orthorhombic AsIn3P2 (Imm2, no. 44) by MS0 => unit-cell volume (Z = 2) 321.4 Å³, volume per atom 26.78 Å³
In3Sb2As (P3m1) by PBE => unit cell volume 205.2 Å³, number of formula units Z 1
KCaI3 (Pnma) by r2SCAN+rVV10 => unit cell volume 788.0 Å³, number of atoms in the cell 20
cubic PtS (F-43m, no. 216) by r2SCAN => unit cell volume (Z = 4) 155.1 Å³, volume per atom 19.39 Å³
rhombohedral CdS3Se2Zn4 (R3m, no. 160) by r2SCAN => cell volume (hexagonal axes) 658.0 Å³, number of atoms in the cell 30
orthorhombic AgBaGa2 (Cmcm, no. 63) by PET-OMAD-S (machine-learned potential) => unit cell volume 385.2 Å³, number of formula units Z 4
rhombohedral BNbS (R-3m, no. 166) by LDA => cell volume (hexagonal axes, 18 atoms) 241.3 Å³
cubic InNbO6Sr2 (Fm-3m, no. 225) by r2SCAN => volume of the conventional unit cell 546.2 Å³, number of atoms in the cell 40
monoclinic Fe2K6O5 (Cm, no. 8) by PBEsol => cell volume 505.7 Å³, number of atoms in the cell 26
monoclinic BrGeHSi3 (P21/m, no. 11) by HSE06 => unit cell volume 303.8 Å³, number of formula units Z 2, volume per atom 25.32 Å³
tetragonal Al7V3Zn2 (P4/mmm, no. 123) by r2SCAN => unit-cell volume (Z = 1) 170.3 Å³
Ba3Mn2ZrO9 (P63/mmc) by r2SCAN+U => unit-cell volume 400.8 Å³, number of atoms in the cell 30, volume per atom 13.36 Å³